At the PBEsol+SOC level, yttrium chromium nitride (Y2CrN) in R-3m (+3% biaxial strain in the (0001) plane, other dimensions held) shows a density of states N(E) averaged over approximately E_F ± 0.2 eV of 0.985 states/eV per atom, a highest spin magnetic moment among all atomic sites of 3.840 Bohr magnetons and a largest magnitude of the atomic orbital moment μ_L of 0.023 Bohr magnetons. According to r2SCAN, ScNbO4 in Cmmm has an electron effective mass along c of 0.68 m₀, a conduction-band effective mass along b of 0.84 m₀ and an electron effective mass m_e* along the a direction of 3.5 m₀. In experiments on CeN (Fm-3m), the density is 8.09 g/cm³ (cubic, theoretical density) and the cohesive energy is 293 kcal/mol (six-coordinate structure). According to r2SCAN, rock salt CeN has a mass per unit volume of 7.81 g/cm3, a decomposition energy (negative if stable) of -163 meV/atom, an E_coh per atom of 6.08 eV atom⁻¹ and an electronic DOS g(E_F) of 0.88 per eV per atom. According to r2SCAN, Cu2AuSi in Pmmm has a ⟨q_Bader⟩(Cu) of 0.15 e, a ⟨q_Bader⟩(Au) of -0.55 e and a ⟨q_Bader⟩(Si) of 0.25 e. According to r2SCAN+D3(BJ), CaAgSeI in R-3m (on the lattice of CaAgTeI) (remark: without LO-TO splitting) has a top zone-centre optical mode of 219 cm⁻¹. According to r2SCAN, Ni3RhSi2 in Pmc21 has a CIELAB lightness L* of 75, a colour parameter a* of 2, a CIELAB b* (+ yellow, − blue) of 1 and a chroma C* of 2. According to r2SCAN, Hf6RuZn intermetallic in I4/mmm has a number of electrons outside the atoms per formula unit of 0.23. According to r2SCAN, palladium titanium silicide (Pd2TiSi) in Cmcm has an unscreened Drude plasma energy of 3.45 eV, a lowest bare plasma energy over all polarisations of 2.76 eV, a lowest plasmon excitation energy of 17.85 eV, an opaque-surface solar absorptance α_sol of 43 %, a visible light transmittance of a 10 nm film of 19 % and a width of the hyperbolic region of 0.00 eV.